formula & symmetry & case & method & remark & surface energy per unit area [J/m2] \\
\hline
Ta₃Mo & P2₁/m & (010) facet, 9.2 Å thick layer & LDA & doubtful: it includes the strain energy of another functional's geometry & 2.79 \\
Cu₂MgZrO₄ & C2/m & (111) facet & r2SCAN & - & 0.78 \\
La₂AgF₈ & C2/m & (010) facet, 16.9 Å thick layer & SevenNet-l3i5 (machine-learned potential) & - & 0.36 \\
Zn4BeS5 & I-4m2 & (1110) surface, ending in Zn4BeS5 over Zn4BeS5 & r2SCAN & - & 0.54 \\
PdGa₂ & Fm-3m & (331) facet & r2SCAN & - & 1.03 \\
scheelite HfGeO₄ & - & (101) facet, 8.8 Å thick layer & vdW-DF3-opt1 & doubtful: it includes the strain energy of another functional's geometry & 1.93 \\
CoNi₂Zn & R-3m & (10-10) facet, 5.8 Å thick layer & LDA & doubtful: it includes the strain energy of another functional's geometry & 2.74 \\
Ru₂O₅ & C2/c & (11-1) facet & r2SCAN & - & 1.11 \\
CrTc2O2F7 & C2/c & (11-2) surface & r2SCAN+U & - & 1.06 \\
Ca3Cu2O4Cl2 & I4/mmm & (001) surface, ending in Cl over Ca & r2SCAN & - & 0.10 \\
LiSr2ReN4 & P21/m & (001) surface, ending in Sr over N & r2SCAN & - & 0.85 \\
BaLa₂FeS₅ & I4/mcm & (102) facet, top layer La, then S & r2SCAN & - & 0.62 \\
Si₂₇As₄ & I-43m & (321) facet & r2SCAN & perhaps lowered by a distortion & 1.51 \\
ZnBeSi₂N₄ & Pc & (010) facet & r2SCAN & - & 2.33 \\
Bi6Zn2Ru8O27 & C2 & (10-1) surface & r2SCAN & - & 1.03 \\
ilmenite-type NiMnO₃ & - & (0001) facet, top layer Ni, then 3 O & r2SCAN+U & - & 1.05 \\
Rb₂PtCd & Cmcm & (100) facet & r2SCAN & - & 0.27 \\
PtAg₂ & P-3m1 & (10-11) facet, 11.4 Å thick layer & PBEsol & - & 1.63 \\
Na₂Li₂NpO₅ & Cm & (010) facet, 9.0 Å thick layer & r2SCAN & doubtful: it includes the strain energy of another functional's geometry & 0.58 \\
MgAs₂O₆ & P-31m & (10-11) facet & r2SCAN & - & 1.05 \\
Hf₄AlC₂Te & P-6m2 & (11-20) facet, 5.0 Å thick layer & HSE06 & doubtful: it includes the strain energy of another functional's geometry & 2.03 \\
Zn₁₂As₇Te₂ & C2/m & (201) facet & r2SCAN & - & 0.33 \\
AgHgSI & P2₁2₁2₁ & (010) facet, 11.3 Å thick layer & PBEsol & - & 0.12 \\
Li2AgAuO2 & Fmmm & (100) surface & r2SCAN & - & 0.39 \\
Y3ThN4 & Cmmm & (201) surface & r2SCAN & - & 1.09 \\
La7YO12 & C2/c & (101) surface & r2SCAN & - & 0.94 \\
Fe8Co2Si & C2/m & (112) surface & r2SCAN & - & 2.40 \\
BaLa₃Y₂ScHfO₁₂ & P1 & (010) facet & r2SCAN & - & 1.25 \\
Li₂SiS₃ & Cc & (021) facet & r2SCAN+rVV10 & - & 0.60 \\
InAl₂Sb₃ & Cc & (010) facet, 6.7 Å thick layer & MACE-MPA-0 (machine-learned potential) & - & 0.43 \\
NaPd₅Si₂ & Immm & (100) facet & r2SCAN & - & 1.23 \\
YSb₃Se₆ & P2₁/m & (101) facet & r2SCAN+rVV10 & perhaps lowered by a distortion & 0.27 \\